Computed values

| Compound | Symmetry | Functional | Result |
|---|---|---|---|
| BaY2WTe6 | P-1 | r²SCAN | conventional cell volume 2920 Å³; number of atoms in the cell 80; volume per atom 36.50 Å³ |
| neptunium iodide (NpI3) | Cmcm | rVV10 | conventional cell volume 608.6 Å³; number of atoms in the cell 16 |
| Hg2TeO5 | Pna21 | r²SCAN+rVV10 | conventional cell volume 427.8 Å³; number of formula units Z 4 |
| Si3BN5 | P-3 | r²SCAN | conventional cell volume 549.7 Å³; number of atoms in the cell 54 |
| IrGa intermetallic | Pnma | r²SCAN+SOC | conventional cell volume (8 atoms) 121.3 Å³; volume per atom 15.16 Å³ |
| titanium niobium nitride (Ti2NbN3) | Immm | optB88-vdW | conventional cell volume 120.2 Å³; number of formula units Z 2 |
| CsInCl3 | I4/m | SCAN | conventional cell volume (Z = 20) 3203 Å³ |
| scandium indium aluminum nitride (Sc2InAlN4) | P4mm | LDA | conventional cell volume 85.68 Å³; number of formula units Z 1 |